DFT results

Cu₂BS₃ (space group Cmc2₁, No. 36); r2SCAN; C11 140 GPa; C12 89.2 GPa; C13 67.1 GPa; C22 166 GPa; C23 65.5 GPa; C33 188 GPa
MoN₂ (molybdenum dinitride) (space group P6₃/mmc, No. 194); r2SCAN + spin-orbit coupling (remark: The undoped crystal's own electrons and holes change the coefficient by 10 μV/K or more up to 10¹⁸ per cm³ at 900 K, and the second set's often at heavier doping and lower temperature too. Those values hang on the gap, and on giving electrons and holes the same relaxation time. r2SCAN usually makes a gap too narrow. HSE06 gives these bands a gap of 1.50 eV); thermopower S (undoped, a direction, 600 K) 461 μV/K; thermopower S (undoped, a direction, 900 K) 237 μV/K; thermopower S (undoped, c direction, 600 K) 278 μV/K; thermopower S (undoped, c direction, 900 K) 221 μV/K
FeZnO₃ (space group P1̄, No. 2); r2SCAN+U; E_hull 107 meV/atom; crystal density 5.58 g/cm³
InCeRb₂Br₆ (space group P2₁/c, No. 14); r2SCAN+U; average Bader volume per Rb atom 30.6 Å³; average Bader volume per Ce atom 21.1 Å³; average Bader volume per In atom 31.9 Å³; average Bader volume per Br atom 45.3 Å³